{"compound": "Rb2CdF2I2", "space_group": "I4/mmm", "method": "r²SCAN", "unit cell volume (14 atoms) [Å³]": 403.3, "volume per atom [Å³]": 28.81}
{"compound": "SrAl₂Ag", "space_group": "P4/mmm, tetragonal", "method": "PET-OMat-S (machine-learned potential)", "unit cell volume (4 atoms) [Å³]": 89.21}
{"compound": "Mg₂SnSiN₄", "space_group": "I4̄, tetragonal", "method": "PET-MAD-S 1.6 (machine-learned potential)", "unit cell volume [Å³]": 195.4, "number of formula units Z": 2}
{"compound": "Ce₄Pu₃O₁₂", "space_group": "P1̄, triclinic", "method": "r²SCAN+U", "unit cell volume [Å³]": 294.1, "number of formula units Z": 1}
{"compound": "pyrite-type zinc diselenide", "space_group": "Pa3̄, cubic", "method": "PBE", "unit cell volume (12 atoms) [Å³]": 257.6}
{"compound": "MgTiZnPt", "space_group": "F4̄3m, cubic", "method": "r²SCAN+SOC", "unit cell volume [Å³]": 247.6, "number of atoms in the cell": 16}
{"compound": "NiPt3Be2", "space_group": "Cmcm", "method": "r²SCAN", "unit cell volume (24 atoms) [Å³]": 288.2}
{"compound": "Pb₄ZnSn₃Se₄Te₄", "space_group": "C2/m, monoclinic", "method": "PBEsol", "unit cell volume [Å³]": 928.8, "number of formula units Z": 2, "volume per atom [Å³]": 29.03}
{"compound": "CoPt2Ni5", "space_group": "I4/mmm", "method": "MACE-MPA-0 (machine-learned potential)", "unit cell volume [Å³]": 197.7, "number of atoms in the cell": 16}
{"compound": "La₂Pt₄ZnSn₃", "space_group": "P4̄m2, tetragonal", "method": "r²SCAN", "unit cell volume [Å³]": 220.2, "number of atoms in the cell": 10}
{"compound": "WRu12", "space_group": "Im-3", "method": "PET-OMat-S (machine-learned potential)", "unit cell volume [Å³]": 377.2, "number of formula units Z": 2, "volume per atom [Å³]": 14.51}
{"compound": "TaSi", "space_group": "Cmcm, orthorhombic", "method": "r²SCAN", "unit cell volume (Z = 4) [Å³]": 121.0}
{"compound": "BaCaBeSb₂", "space_group": "Cmc2₁, orthorhombic", "method": "r²SCAN", "unit cell volume (20 atoms) [Å³]": 602.8}
{"compound": "EuB₂", "space_group": "I4/mmm, tetragonal", "method": "PET-OMat-S (machine-learned potential)", "remark": "not the ground state", "unit cell volume [Å³]": 107.7, "number of formula units Z": 2}
{"compound": "Ta₂Nb₃Ru₂", "space_group": "C2/m, monoclinic", "method": "r²SCAN", "unit cell volume [Å³]": 232.8, "number of formula units Z": 2}
{"compound": "YGeO₂(AsO₄)", "space_group": "P2₁/m, monoclinic", "method": "r²SCAN", "unit cell volume (18 atoms) [Å³]": 222.7}